First-principles data

compound & space group & system & method & remark & result \\
\hline
hexagonal Zr3CoAl3Ge2 & P-62m & - & r2SCAN meta-GGA & - & second-order elastic constant C11 208 GPa; second-order elastic constant C12 95.4 GPa; second-order elastic constant C13 83.2 GPa; second-order elastic constant C33 231 GPa; second-order elastic constant C44 108 GPa \\
tetragonal TlGaTe2 & I4/mcm & - & ensemble Monte Carlo (on r²SCAN's valleys corrected by HSE06) & with couplings borrowed from higher states & electron drift velocity under an applied field of 20 kV/cm 0.132 10⁷ cm/s \\
tetragonal LaPd5InP2 & P4/mmm & - & r2SCAN meta-GGA & - & atomic volume 17 Å³/atom \\
monoclinic Hg3SSe2 & C2/c & - & HSE06 hybrid DFT & - & theoretical Eg 2.4 eV \\
monoclinic Ba(ClO3)2·H2O & C2/c & - & r2SCAN meta-GGA & - & magnitude of e²qQ/h at the H site 0.276 MHz; H NQR frequency ν_NQR (highest line) 0.216 MHz; Vzz at the Cl nucleus -29.0 ×10²¹ V/m²; EFG asymmetry parameter η at the Cl site 0.00; magnitude of e²qQ/h at the Cl site 57.2 MHz; Cl NQR frequency ν_NQR (highest line) 28.6 MHz \\
cubic Hf2MnRu & Fm-3m & - & r²SCAN + SOC & - & orbital magnetic moment of manganese with spins along c -0.014 μB; orbital magnetic moment of ruthenium with spins along c 0.004 μB; orbital magnetic moment of manganese with spins along the a axis -0.013 μB; orbital magnetic moment of ruthenium with spins along the a axis 0.008 μB \\
orthorhombic TaOF3 & Cmcm & - & HSE06 hybrid DFT & - & theoretical Eg 4.8 eV \\
orthorhombic La3YIn2 & Pmc21 & - & r2SCAN meta-GGA & - & Re(ε) at 633 nm -5.2; dielectric loss factor ε″ at 633 nm wavelength 22 \\
monoclinic Ba5SiO4Br6 & C2/c & - & r²SCAN+rVV10 & - & occupation n_5p per Ba atom 5.9; VBM-referenced center of mass of the occupied Ba 5p partial DOS -10.80 eV; occupation n_3p per Si atom 0.9; VBM-referenced center of mass of the occupied Si 3p partial DOS -3.06 eV; occupation n_2p per O atom 5.3; VBM-referenced center of mass of the occupied O 2p partial DOS -1.51 eV \\
trigonal PbGaTeO6 & P-31c & - & r2SCAN meta-GGA & - & unscreened Drude plasma energy 2.71 eV; minimum principal-axis bare plasma energy ħω_p,min 2.43 eV; lowest plasmon frequency 1.32 eV; interband absorption onset energy 1.64 eV; photon-energy span of the clear window above the plasmon 0.32 eV; total solar absorptance of an opaque surface 74 % \\
Cs2TeI4 & I4/mmm & - & SevenNet-l3i5 (machine-learned potential) & - & VRH shear modulus G 3.54 GPa; Hill-averaged Young's modulus 9.03 GPa; C11 10.93 GPa; C12 3.87 GPa; C13 4.58 GPa; C33 12.05 GPa \\
pyrite-type CdSe2 & - & - & r²SCAN+rVV10 & - & bulk modulus K 61 GPa \\
MgIrSn3 & C2/m & - & r2SCAN meta-GGA & - & product of resistivity and electron mean free path along the least favourable axis 36.3 ×10⁻¹⁶ Ω m² \\
tetragonal Zr2FePd & P4/mmm & - & DFT (PBEsol) & - & heat of formation -0.4 eV per atom \\
monoclinic CsAgScTe3 & P21/m & - & r²SCAN+rVV10 & - & Fermi-level DOS including spin-orbit effects 0.31 per eV per atom \\
trigonal RbLiOsCl6 & P312 & - & r²SCAN+rVV10 & - & energy above the convex hull 61 meV/atom; crystal binding energy relative to isolated atoms 3.46 eV per atom; volumetric mass density 3.30 g/cc; formation enthalpy with spin-orbit coupling -1.366 eV per atom \\
monoclinic Sr4Sn4AsP3 & Cm & - & DFT (PBEsol) & - & volumetric mass density 4.965 g/cc; average nearest-neighbour interatomic distance 2.800 angstrom; unit-cell parameter a 8.336 angstrom; unit-cell parameter b 8.355 angstrom; lattice parameter c 9.765 angstrom; β (conventional cell) 102.3 ° \\
triclinic Zr6CuO & P-1 & - & r2SCAN meta-GGA & - & second-order elastic constant C45 -4.9 GPa; second-order elastic constant C46 3.5 GPa; second-order elastic constant C56 -5.4 GPa \\
tetragonal SrMg2Rh2B & P4/mmm & - & r2SCAN meta-GGA & - & Vzz at the Sr nucleus -4.13 ×10²¹ V/m²; EFG asymmetry parameter η at the Sr site 0.00; magnitude of e²qQ/h at the Sr site 30.5 MHz; Sr NQR frequency ν_NQR (highest line) 5.08 MHz; Vzz at the Mg nucleus -1.58 ×10²¹ V/m²; EFG asymmetry parameter η at the Mg site 0.00 \\
tetragonal EuLiTeH & P4/nmm & - & PBEsol0 & - & largest atomic spin magnetic moment 6.805 μB \\
Pb2CdO2Br2 & C2/m & - & r²SCAN+rVV10 & - & in-plane effective electron mass m*e,∥ 0.34 mₑ; m*_DOS (electrons) 0.82 mₑ; conduction band effective density of states Nc at 300 K 1.8e+19 cm⁻³; splitting between the lowest and second-lowest conduction bands 0.56 eV; hole effective mass 1.2 mₑ; in-plane hole effective mass 1.2 mₑ \\
hexagonal CaMg14Ti & P-6m2 & - & r2SCAN meta-GGA & - & ⟨V_Bader⟩(Ca) 16.1 Å3; ⟨V_Bader⟩(Mg) 20.6 Å3; ⟨V_Bader⟩(Ti) 58.9 Å3 \\
La3Y2Ga3O12 & Ia-3d & - & r2SCAN meta-GGA & - & phonon free energy at 50 K 60 meV/atom; phonon free energy at 100 K 58 meV/atom; phonon free energy at 200 K 48 meV/atom; phonon free energy at 298 K 30 meV/atom; phonon free energy at 600 K -62 meV/atom; phonon free energy at 1000 K -240 meV/atom \\
Lu15ScO24 & C2 & - & r2SCAN meta-GGA & - & elastic shear modulus 75.1 GPa; Young's modulus 196 GPa; Poisson ratio (ν) 0.30; volumetric mass density 9.21 g/cc; inverse volume compressibility 164 GPa; AU 0.08 \\
hexagonal Rb2TiF6 & P63mc & - & r2SCAN meta-GGA & - & static dielectric constant ε0 7 \\
orthorhombic H6CoN2Cl2 & Imma & - & LC-ωPBE & - & theoretical widest gap in the density of states around EF 8.275 eV; theoretical energy gap between occupied and unoccupied states 8.275 eV; largest atomic spin magnetic moment 0.921 μB \\
tetragonal NaAgF4 & I4/mcm & - & DFT (PBEsol) & - & average ε∞ 2.756; mean long-wavelength refractive index 1.660 \\
orthorhombic YNiGe & Imm2 & - & r2SCAN meta-GGA & - & occupation n_4p per Ge atom 3.2; mean energy of the filled germanium 4p states measured from the Fermi level -2.90 eV \\
rhombohedral Y6Co13Cu5 & R-3m & double counting: fixed, bands: r2scan, kelvin: 600 & r²SCAN+DMFT at 600 K with a fixed double counting, paramagnetic & - & band gap of the paramagnetic state from DMFT 0.0 eV; largest long-time local moment (z component, paramagnetic DMFT) 0.56 μB; largest instantaneous local magnetic moment along one axis from DMFT 1.48 μB \\
orthorhombic LaCrOS2(100) surface & Pnma & S-terminated, with Cr beneath, from the bulk band edges & HSE06 hybrid DFT & - & CBM depth below vacuum 3.7 eV \\
LaRhIrO6 & P-31c & at 300 K & r2SCAN meta-GGA & - & a-axis phonon thermal conductivity κph 5.4 W/(m K); lattice thermal conductivity κl in the b direction 5.4 W/(m K); κph ∥ c 4.2 W/(m K) \\
Ce6N5 & C2/m & - & r2SCAN meta-GGA & - & net spin moment 0.0 μB/atom \\